r2SCAN predicts that hexagonal Sn<sub>3</sub>Ca<sub>5</sub> (space group P6<sub>3</sub>/mcm) has an intraband plasma frequency of 1.82 eV, an rms band velocity at the Fermi level of 2.24 ×10⁵ m/s, a λ × ρ<sub>0</sub> of 35.1 ×10⁻¹⁶ Ω m², a minimum plasma energy ħω_p of 1.28 eV, a Drude plasma energy (maximum over directions) of 2.58 eV and a ρλ along the most favorable axis of 18.4 ×10⁻¹⁶ Ω m².

revTPSS predicts that MgPtGa (space group P63/mmc) has a density of states within about 0.4 eV of the Fermi energy of 0.302 states/eV per atom.

r2SCAN+rVV10 predicts that hexagonal AuLa<sub>3</sub>SiSe<sub>7</sub> (space group P6<sub>3</sub>) has an elastic tensor component C<sub>11</sub> of 102 GPa, an elastic tensor component C<sub>12</sub> of 35.7 GPa, an elastic tensor component C<sub>13</sub> of 41.1 GPa, an elastic tensor component C<sub>33</sub> of 104 GPa and an elastic tensor component C<sub>44</sub> of 29.7 GPa.

r2SCAN predicts that trigonal Yb<sub>2</sub>O<sub>2</sub>S (space group P-3m1) (300 K) has a lattice contribution to the thermal conductivity parallel to a of 17 W m⁻¹ K⁻¹, a lattice thermal conductivity along the b axis of 17 W m⁻¹ K⁻¹ and a κ<sub>lat</sub> (c axis) of 9.8 W m⁻¹ K⁻¹.

BEEF-vdW predicts that Pt2AuCu2 (space group C2/m) has a V/N of 15.1 Å^3/atom.

r2SCAN gives tetragonal Rh<sub>5</sub>NbTa<sub>4</sub> (space group P4/mmm) an absorptive part of the interband relative permittivity at 3 eV of 19 and an absorptive part of the interband relative permittivity at 5 eV of 13.

HSE06 predicts that a complex of a vacancy on the S sublattice and a Nb dopant on a W site in 2H-WS<sub>2</sub> (space group P6<sub>3</sub>/mmc) (remark: shallow levels aren't counted) has an energetically favoured charge state throughout the gap of -1 e.

r2SCAN with spin–orbit coupling predicts that BaSF (space group C2/m) has a valence-band spin-splitting energy of 0.00 meV, an α (VB spin splitting) of 0.00 eV Å, a SOC-induced conduction-band spin splitting of 0.00 meV and a spin-splitting parameter α of the conduction band of 0.00 eV Å.

r2SCAN+rVV10 predicts that CsKPdTe2 (space group Imm2) has a CBM effective mass of 0.59 m0.

derived from displacements and Berry phases for the dielectric response (r2SCAN) gives orthorhombic GdLaO<sub>3</sub> (space group Pna2<sub>1</sub>) a mean wavenumber of the polar vibrational modes of 77 cm^-1.

PET-OMAD-S (machine-learned potential) predicts that Na3As (space group Pm-3m) has a lowest zone-center optical phonon frequency (negative if imaginary) of 58.48 cm^-1.

r2SCAN+rVV10 predicts that Fm-3m CoSi2(110) on P-4m2 HgCdTe2(112) [zincblende (110)] (remark: this method failed a lab check: work of separation) has a W<sub>sep</sub> of 1.18 J/m2.